First-principles data

Task: estimate the r²SCAN+U+rVV10 result for Br6CrIr (C2).
Answer: layer electron affinity 4.72 eV, layer net moment 3 μB per formula unit, layer thickness between outermost nuclei 2.86 Å, layer strain when freed 0.0 %, layer spacing in the crystal 6.10 Å and shortest contact between layers 3.80 Å

Q: What does r²SCAN give for O8PaV2Y (I-4m2)?
A: The mean electron effective mass is 3.90 electron masses.

Task: estimate the SCAN result for AsFe4La2N2P (Amm2) (remark: doubtful: it includes the strain energy of another functional's geometry).
Answer: energy of mixing from LaFe2PN and LaFe2AsN in the Cmcm structure -160.8 meV/atom

Task: estimate the r²SCAN+rVV10 result for C9H14F6N3P (P-1).
Answer: electron mass (at 26° from [10−1]) 1.3 m_e, electron mass (at 19° from [1−11]) 3.2 m_e and electron mass (at 12° from [110]) 4.7 m_e

Task: estimate the r²SCAN with spin–orbit coupling result for Na2O6TiU (R3).
Answer: valence spin splitting 280 meV, conduction spin splitting 10 meV and conduction spin splitting coefficient α 0.05 eV Å

Task: estimate the HSE06 result for Bi2BrO4Sm (P4/mmm) (remark: 4f levels left out).
Answer: calculated least direct gap 2.79 eV and calculated band gap with spin-orbit coupling 1.98 eV

Task: estimate the r²SCAN+rVV10 result for Cl6KRb3Tl2 (C2/m).
Answer: rms displacement along one axis at 298 K (Rb) 0.181 Å, rms displacement along one axis at 298 K (K) 0.177 Å, rms displacement along one axis at 298 K (Tl) 0.186 Å and rms displacement along one axis at 298 K (Cl) 0.188 Å

Q: What does r²SCAN with spin–orbit coupling give for holes in Li2(BF4)F (I41/amd) (remark: The holes are so heavy that they may hop rather than move in bands, which the calculation assumes)?
A: The Seebeck coefficient at 300 K (doping 1e+18 per cm³) is 877 μV/K, the Seebeck coefficient at 300 K (doping 1e+19 per cm³) is 678 μV/K, the Seebeck coefficient at 300 K (doping 1e+20 per cm³) is 480 μV/K and the Seebeck coefficient at 300 K (doping 1e+21 per cm³) is 281 μV/K.

Q: What does r²SCAN give for Ba2CuPtZn6 (R-3m)?
A: The plasma frequency is 2.88 eV, the rms Fermi velocity is 3.58 ×10⁵ m/s, the resistivity times mean free path is 23.4 ×10⁻¹⁶ Ω m², the lowest plasma frequency is 2.77 eV, the highest plasma frequency is 2.94 eV and the resistivity times mean free path along best axis is 22.9 ×10⁻¹⁶ Ω m².

Task: estimate the r²SCAN result for Ga2Ni3Zn (P4/mmm).
Answer: states at the Fermi level 0.46 per eV per atom

Task: estimate the r²SCAN+rVV10 result for Co(BC4N4)2·2H2O (C2).
Answer: distance to the next valence band of its spin 0.00 eV and distance to the valence top of the other spin 0.83 eV

Task: estimate the r²SCAN result for Ba4In2N (I41/amd).
Answer: site moments (In) 0.10 μB

Q: What does r²SCAN shifted to the HSE06 gap give for NbO9RbS2 (Pnma)?
A: The refractive index at long wavelengths is 1.68, the electronic permittivity is 2.82, the refractive index at 589 nm is 1.70, the birefringence at long wavelengths is 0.045, the birefringence at 589 nm is 0.044 and the Abbe number is 40.

Task: estimate the r²SCAN result for Cu2Pd2Zn3 (C2/m).
Answer: bulk modulus 149 GPa

Q: What does r²SCAN give for CaMg4Si3 (P4/mmm)?
A: The shear modulus is 40.4 GPa, the Young's modulus is 98.7 GPa, the Poisson ratio is 0.22, the density is 2.16 g/cm³, the hydrostatic bulk modulus is 58.7 GPa and the universal anisotropy index is 0.13.

Task: estimate the r²SCAN result for Ir3MnNp2 (R-3m).
Answer: site moments (Np) 3.61 μB, site moments (Mn) -3.46 μB and site moments (Ir) -0.21 μB

Task: estimate the r²SCAN+U result for MgZnNi3O8 (R3m).
Answer: volume 10.3 Å³ per atom

Task: estimate the r²SCAN result for KPrO2 (R-3m) (at 300 K).
Answer: lattice thermal conductivity 5.9 W/(m K), isotopically pure lattice thermal conductivity 6.0 W/(m K), lattice thermal conductivity in 100 nm grains 4.3 W/(m K), lattice thermal diffusivity 2.9 mm²/s, isochoric heat capacity 2.02 MJ/(m³ K) and heat capacity weighted anharmonic linewidth percent of frequency 2.7

Task: estimate the r²SCAN result for Chevrel-phase CeMo6Se8.
Answer: density 7.07 g/cm³, energy above competing phases -18 meV/atom, cohesive energy 4.74 eV/atom and states at Fermi level 0.52 per eV per atom

Q: What does r²SCAN give for RbVO2(SeO4)·3H2O (P21)?
A: The bulk over shear modulus is 1.84, the longitudinal sound speed is 4.28 km/s, the transverse sound speed is 2.40 km/s, the mean sound speed is 2.67 km/s, the Debye temperature is 353 K and the minimum lattice thermal conductivity is 0.99 W/(m K).

Task: estimate the r²SCAN result for Ca3O8Ru2Sr (Iba2).
Answer: magnetisation 0.26 T and spin polarisation at Fermi level -100 %

Q: What does r²SCAN give for Mg6Ir2Au (P-3m1)?
A: The absorption of a small sphere in water (400 to 700 nm) is 18 μm²/μm³ and the absorption of a small sphere in water (700 to 1350 nm) is 5.5 μm²/μm³.

Q: What does r²SCAN give for Al6O11Sr2 (Pnnm)?
A: The vibrational free energy (50 K) is 83 meV/atom, the vibrational free energy (100 K) is 82 meV/atom, the vibrational free energy (200 K) is 75 meV/atom, the vibrational free energy (298 K) is 62 meV/atom, the vibrational free energy (600 K) is -11 meV/atom and the vibrational free energy (1000 K) is -160 meV/atom.

Q: What does r²SCAN give for CoIr5 (C2/m)?
A: The resistivity times mean free path along worst axis is 11.7 ×10⁻¹⁶ Ω m².

Q: What does HSE06 give for the (Ti_{Hf} + H_{i}) complex in hafnium silicate (I41/amd)?
A: The net spin moment (charge +1) is 0 μB, the net spin moment (charge 0) is 1 μB, the net spin moment (charge -2) is 1 μB and the net spin moment (charge -3) is 2 μB.

Q: What does r²SCAN give for Pa2FePt3Si4 (P-4m2)?
A: The mean Bader charge (Pa) is 1.82 e, the mean Bader charge (Fe) is -0.18 e, the mean Bader charge (Pt) is -2.20 e and the mean Bader charge (Si) is 0.78 e.

Task: estimate the r²SCAN with spin–orbit coupling result for Cs4SrSn3Br12 (Im-3m).
Answer: valence spin splitting 0.00 meV, valence spin splitting coefficient α 0.00 eV Å, conduction split off energy 0.37 eV, conduction spin splitting 0.00 meV and conduction spin splitting coefficient α 0.00 eV Å

Q: What does r²SCAN give for a random alloy of Al0.969B0.031As (F-43m)?
A: The mean nearest neighbour distances (Al–As) is 2.46 Å and the mean nearest neighbour distances (B–As) is 2.17 Å.

Q: What does r²SCAN give for cuprokalininite (copper thiochromite)?
A: The colour CIELAB (L*) is 65, the colour CIELAB (b*) is -1 and the colour CIELAB (C*) is 1.

Task: estimate the HSE03 result for Fe3Mn3Ni2Pt2 (P4mm) (P = 3 GPa).
Answer: calculated band gap 0.00 eV

Task: estimate the r²SCAN result for SrRu2Ga2B (P4/mmm).
Answer: shear modulus 85.7 GPa, Young's modulus 207 GPa, Poisson ratio 0.21, density 7.29 g/cm³, hydrostatic bulk modulus 112 GPa and universal anisotropy index 0.50

Q: What does r²SCAN give for LaAlSiOx glass (La:Al:Si = 44:39:17) (remark: a learned potential made the glass)?
A: The calculated gap with tail states is 4.316 eV.